Computed values

- Ba2AuSbTe4 (space group Pmmm): PET-OMAD-S (machine-learned potential) volume of the unit cell 280.8 Å³, number of atoms in the cell 8
- In2Al6As6BiSb (space group Cm): PBEsol unit cell volume (32 atoms) 832.5 Å³
- BeMoO<sub>4</sub> (beryllium molybdate) (space group P6<sub>3</sub>): r2SCAN unit cell volume (12 atoms) 235.3 Å³
- K2SbAs2 (space group C2/m): PBE unit cell volume (20 atoms) 741.4 Å³, volume per atom 37.07 Å³
- VPt<sub>2</sub>Ag (space group P4/mmm): optPBE-vdW unit cell volume 62.49 Å³, number of formula units Z 1
- PdSi (palladium monosilicide) (space group Pm-3m): LAK unit cell volume (Z = 1) 29.04 Å³, volume per atom 14.52 Å³
- La<sub>2</sub>CdSiO<sub>6</sub> (space group P4/mmm): PBEsol volume of the unit cell 125.1 Å³, number of atoms in the cell 10
- Zn2GaAl3O8 (space group R-3m): PBEsol unit-cell volume (hexagonal axes) 407.6 Å³, number of atoms in the cell 42, volume per atom 9.704 Å³
- Mg2GeSiAs4 (space group I-4): r2SCAN+rVV10 cell volume V 380.8 Å³, number of formula units Z 2
- Li<sub>2</sub>MoO<sub>4</sub> (lithium molybdate) (space group R-3): r2SCAN cell volume V (hexagonal axes) 1691 Å³, number of atoms in the cell 126
- In<sub>3</sub>NAs<sub>2</sub> (space group P3m1): r2SCAN conventional cell volume (6 atoms) 143.4 Å³
- Tb<sub>2</sub>Ir<sub>2</sub>Ge (space group C2/c): r2SCAN cell volume (Z = 4) 401.8 Å³
- WTiO<sub>4</sub> (space group Cmmm): PBE conventional cell volume (Z = 2) 132.9 Å³
- USn (space group Pm-3m): rVV10 unit cell volume 54.12 Å³, number of formula units Z 1
- CdZn6S7 (space group R3m): HSE06 volume of the conventional unit cell (hexagonal axes, Z = 3) 869.2 Å³
- Y<sub>4</sub>Po<sub>3</sub>Te (space group Pm-3m): PBEsol cell volume 239.6 Å³, number of atoms in the cell 8
- Na3PrTm2S6 (space group C2/m): r2SCAN unit cell volume 549.8 Å³, number of formula units Z 2
- ordered Cd<sub>0.2</sub>Zn<sub>0.8</sub>Te (space group I-4m2): LDA unit-cell volume (20 atoms) 564.5 Å³
- ScAl<sub>3</sub>N<sub>4</sub> (space group Cm): MACE-MPA-0 (machine-learned potential) unit cell volume 185.3 Å³, number of formula units Z 2
- PdAs2 (space group Pa-3): r2SCAN volume of the unit cell (Z = 4) 219.2 Å³
- Sc<sub>6</sub>IrSe<sub>2</sub> (space group P-62m): r2SCAN cell volume V (Z = 1) 180.6 Å³
- CuAlCOCl4 (space group P-1): r2SCAN+rVV10 unit cell volume 362.2 Å³, number of atoms in the cell 16
- 2H-tungsten diselenide (space group P6<sub>3</sub>/mmc): GFN1-xTB (tight binding) (remark: doubtful: it relaxed to a cell whose proportions differ from the given one's by over 8%) unit cell volume (Z = 2) 113.1 Å³, volume per atom 18.85 Å³
- Mg<sub>3</sub>HgS<sub>2</sub>SeTe (space group Cm): HISS conventional cell volume 425.0 Å³, number of formula units Z 2
- Ga<sub>2</sub>TeSe<sub>2</sub> (space group Cc): r2SCAN+rVV10 unit cell volume (20 atoms) 532.6 Å³
- CaFe2O4-type NaMn<sub>2</sub>O<sub>4</sub>: r2SCAN+U unit cell volume (28 atoms) 283.6 Å³
- P<sub>4</sub>Se<sub>3</sub> (tetraphosphorus triselenide) (space group P2<sub>1</sub>/m): r2SCAN+rVV10 conventional cell volume (14 atoms) 373.2 Å³, volume per atom 26.66 Å³
- Na2SrSe2 (space group P-3m1): PBEsol cell volume (Z = 1) 135.8 Å³, volume per atom 27.15 Å³
- ordered Mg<sub>0.5</sub>Zn<sub>0.5</sub>Te (space group Cm): PBEsol unit cell volume 735.4 Å³, number of atoms in the cell 24
- AlRh2V3O12 (space group C2/m): r2SCAN unit cell volume 833.0 Å³, number of formula units Z 4
- HfGeZr2S8 (space group C222): PET-MAD-S 1.6 (machine-learned potential) conventional cell volume (24 atoms) 560.7 Å³
- Lu<sub>16</sub>Bi<sub>15</sub>AuO<sub>48</sub> (space group R3): r2SCAN conventional cell volume (hexagonal axes) 3605 Å³, number of atoms in the cell 240, volume per atom 15.02 Å³